* CaMg8Hg8Zn15Se32 (P-4): HSEsol net magnetic moment 0.00 μB/formula unit
* Y2VCrO6 (P4/mmm, no. 123): PBE (remark: another spin order may be lower) net magnetic moment 4.47 μB/formula unit
* Sc2Ge2O7 (P2_1/c, no. 14): r²SCAN net magnetic moment 0.00 μB/formula unit
* Ni8Te3 (P-3m1, no. 164): r²SCAN+rVV10 (remark: the magnetic order is undecided) net magnetic moment 0.40 μB/formula unit
* CoNi5 (P4/mmm, no. 123): HSE03 net magnetic moment 5.95 μB/formula unit
* Mg2AlGeAs3Te (P21): HSE06 net magnetic moment 0.00 μB/formula unit
* NbTe3 (Cmcm, no. 63): rev-vdW-DF2 net magnetic moment 0.00 μB/formula unit
* Y4N3 (R-3m, no. 166): r²SCAN net magnetic moment 0.00 μB/formula unit